Calculated properties

Task: estimate the r²SCAN result for tin-119 Mössbauer spectra of Sc-Au-Sn compound ScAu2Sn [No. 225].
Answer: Sn IS vs. CaSnO3 or SnO2 1.95 mm/s and nuclear quadrupole splitting of Sn 0.00 mm/s

Q: What does r2SCAN with HSE06 band edges give for a copper antisite on the magnesium site in strontium magnesium copper arsenide (Sr3Mg2Cu2As4) [No. 164] (in the growth that favours it most)?
A: The E_form (E_F at midgap) is -0.16 eV.

Task: estimate the r2SCAN+rVV10 result for orthorhombic SrZrO3(010) deposited on tetragonal Ba2SnO4(001).
Answer: ideal work of separation (W_sep) 2.59 J m-2, minimum interfacial distance 2.12 Å and dipole-induced potential shift at the interface 1.73 eV

Task: estimate the r²SCAN result for SrCoP [P213].
Answer: V/N 19.0 A^3/atom